Simulation summary

## copper(I) hexafluoroantimonate (#163), magnesium replacing copper (Mg(Cu)), 1 out of 6
SOGGA results
density of states within about 0.4 eV of the Fermi level: 0.180 states/eV per atom